r²SCAN run on La2CuAu3 (Pmm2, No. 25) finished: real part of the relative permittivity at 633 nm = -8.4, imaginary part of the dielectric constant at a wavelength of 633 nm = 7.2
r²SCAN with HSE06 band edges run on interface between crystalline MoAlC2 and a-HfO2, with 7 O/nm² at the interface (remark: a learned potential made the glass; doubtful) finished: Schottky barrier Φ_p = 3.978 eV
r²SCAN run on Nd3GaO6 (Cmc21, No. 36), at 600 K finished: lattice component of thermal conductivity (κ_l) = 2.5 W/mK, k_L (no isotope scattering) = 2.5 W/mK, polycrystalline lattice thermal conductivity (100 nm grain size) = 1.9 W/mK, lattice contribution to the thermal diffusivity = 0.95 mm²/s, ρc_v = 2.62 MJ/(m³ K), anharmonic phonon line width in % of frequency (heat-capacity-weighted average) = 4.6
r²SCAN run on MgAg2Au3 (Cmmm) finished: DOS(E_F) = 0.27 per eV per atom
r²SCAN run on ZrZn7 (P4/mmm, No. 123) finished: CIELAB lightness = 82, CIELAB red-green coordinate a* = 3, b* = -4, chroma C* = 5
r²SCAN run on La4Ir2Au (Pnma, No. 62) finished: gold 5d occupation number per atom = 9.6, DOS-weighted average of E − E_F over occupied Au 5d states = -4.78 eV
r²SCAN+rVV10 run on Cs2LiNbS4 (P-1, No. 2) finished: effective mass m_n* for electrons 23° away from [110] = 1.6 m_e, electron effective mass along a direction 15° from [001] = 2.9 m_e, effective mass m_n* for electrons 9° away from [1−10] = 3.2 m_e
r²SCAN run on Mg6Zn2Ga (Immm) finished: average QTAIM charge of Mg = 1.35 e, average QTAIM charge of Zn = -2.54 e, average QTAIM charge of Ga = -2.99 e